Calculated properties

alpha-cobaltous sulfate; GGA-PBEsol (remark: other calculations of this phase find no net moment); net moment per formula unit 3.0 μB
La5Au3 (P63/mcm); r²SCAN; net moment per formula unit 0.00 μB
Hf4AuC2S (P-6m2); r²SCAN; net moment per formula unit 0.36 μB
C2N2S (Fmm2); r2SCAN+D4; net moment per formula unit 0.00 μB